With HSE06+D3, we obtain for CdPSeS2 (C2/m) an average distance from the Cd site to its 6 nearest neighbors of 2.766 Å.